First-principles data

AuCaSi2Zn in I-4m2, No. 119; r²SCAN; DOS at the Fermi level (SOC included): 0.20 per eV per atom
Gd2PIBr in P3m1; r²SCAN+rVV10; DOS at the Fermi level (SOC included): 0.27 per eV per atom
Hf2Se4Ti in C2/m, No. 12; r²SCAN; DOS at the Fermi level (SOC included): 0.38 per eV per atom
Ba3Au4Sn4 in Immm; r²SCAN; DOS at the Fermi level (SOC included): 0.58 per eV per atom
AuNbNi4 in F-43m, No. 216; r²SCAN; DOS at the Fermi level (SOC included): 0.62 per eV per atom
SrAu5Al in I-4m2; r²SCAN; DOS at the Fermi level (SOC included): 0.30 per eV per atom
FeRuSb2V2 in Pm, No. 6; r²SCAN; DOS at the Fermi level (SOC included): 0.07 per eV per atom
Cr2Rb2Te6Ti in C2/m, No. 12; r²SCAN+rVV10; DOS at the Fermi level (SOC included): 0.20 per eV per atom
ScPd2AuZn2 in P-3m1; r²SCAN; DOS at the Fermi level (SOC included): 0.47 per eV per atom
HfPd2Pt in P4/mmm, No. 123; r²SCAN; DOS at the Fermi level (SOC included): 0.10 per eV per atom
AsBiHg in Cmcm, No. 63; r²SCAN+rVV10; DOS at the Fermi level (SOC included): 0.36 per eV per atom
CuNi2Sn in Pmmn, No. 59; r²SCAN; DOS at the Fermi level (SOC included): 0.51 per eV per atom
CoMg14Sb in P-6m2, No. 187; r²SCAN; DOS at the Fermi level (SOC included): 0.40 per eV per atom
NbTe3 in P2_1/m, No. 11; r²SCAN+rVV10; DOS at the Fermi level (SOC included): 0.23 per eV per atom
CrIn3Pt12 in P4/mmm, No. 123; r²SCAN; DOS at the Fermi level (SOC included): 0.75 per eV per atom
As3Ba2Pt7Sc in I-4m2, No. 119; r²SCAN; DOS at the Fermi level (SOC included): 0.41 per eV per atom
Y4GeSiTe2 in P2/m; r²SCAN+rVV10; DOS at the Fermi level (SOC included): 0.11 per eV per atom
InPt2Sn in P-6m2, No. 187; r²SCAN; DOS at the Fermi level (SOC included): 0.36 per eV per atom
Hf3ScSi4 in Pm, No. 6; r²SCAN; DOS at the Fermi level (SOC included): 0.41 per eV per atom; spin-orbit-corrected cohesive energy E_coh: 5.93 eV per atom
Au5Cr in Cmmm, No. 65; r²SCAN; DOS at the Fermi level (SOC included): 0.26 per eV per atom
Hf2Mn3Al in P63/mmc; r²SCAN; DOS at the Fermi level (SOC included): 0.65 per eV per atom; spin-orbit-corrected cohesive energy E_coh: 4.51 eV per atom
AuPd15Sn4 in P4/mmm, No. 123; r²SCAN; DOS at the Fermi level (SOC included): 0.66 per eV per atom
MgPd3Au2 in Cmmm; r²SCAN; DOS at the Fermi level (SOC included): 0.27 per eV per atom
In2SnY in P4/mmm, No. 123; r²SCAN; DOS at the Fermi level (SOC included): 0.42 per eV per atom